Task: estimate the r2SCAN result for Ca2Ni4PdAs3 (P-4m2).
Answer: theoretical band gap 0.00 eV

Q: What does HSE06 give for HfB2O5 (P21)?
A: The theoretical band gap is 6.18 eV.

Q: What does HSE06 give for BaMnRhAs2 (I-4m2)?
A: The theoretical band gap is 0.00 eV.

Task: estimate the HSE06 result for SrMg3PbN4 (Cm).
Answer: theoretical band gap 1.36 eV

Task: estimate the r2SCAN result for NaNiMnSe3 (P21/m).
Answer: theoretical band gap 0.00 eV

Task: estimate the MN12-SX result for GaBiSe (P21/m).
Answer: theoretical band gap 0.96 eV

Task: estimate the mBEEF result for Ti3C (R-3c).
Answer: theoretical band gap 0.00 eV

Q: What does HSE06 give for MgCN2 (R-3m) (+2.25% biaxial strain in the (0001) plane)?
A: The theoretical band gap is 5.28 eV.

Q: What does r2SCAN+rVV10 give for CeIn2PuSe4 (P2/m)?
A: The theoretical band gap is 0.37 eV.

Q: What does vdW-DF-cx give for Ca2PdNiZn (Imm2) (P = 5 GPa)?
A: The theoretical band gap is 0.00 eV.

Q: What does HSE06 give for RbBiF6 (11-20) (R-3) (film 3.9 angstroms in thickness)?
A: The theoretical band gap is 5.71 eV.

Q: What does LDA give for Si7C (I-42m) (P = 2.5 GPa)?
A: The theoretical band gap is 0.27 eV.

Q: What does HSE06 give for Cs2MnW3O12 (R-3m)?
A: The theoretical band gap is 2.81 eV.

Q: What does B3LYP give for Si15CS32 (I-4)?
A: The theoretical band gap is 4.55 eV.

Q: What does r2SCAN give for BaGd2CuO5 (Pnma)?
A: The theoretical band gap is 1.53 eV.

Task: estimate the optPBE-vdW result for ordered Mg0.5Zn0.5Se (R3m).
Answer: theoretical band gap 1.52 eV

Q: What does r2SCAN give for Pt6CuGa2 (P42/mnm)?
A: The theoretical band gap is 0.00 eV.

Q: What does HSE06 give for SrAgSbS3 (P21/m)?
A: The theoretical band gap is 1.48 eV.

Task: estimate the HSE06 result for Cs2NaCrAs2 (Ibam).
Answer: theoretical band gap 0.00 eV

Q: What does HSE06 give for LiCdPuO5 (C2/c)?
A: The theoretical band gap is 2.81 eV.

Q: What does HSE06 give for HfZrS2Se2 (P3m1)?
A: The theoretical band gap is 1.34 eV.

Task: estimate the DD-RSH-CAM result for CS14 (R-3m).
Answer: theoretical band gap 4.71 eV

Q: What does HSE06 give for C13H14Br2Ti (C2/c)?
A: The theoretical band gap is 2.76 eV.

Q: What does r2SCAN+rVV10 give for Cs5In(P2Se6)2 (P42/m)?
A: The theoretical band gap is 1.54 eV.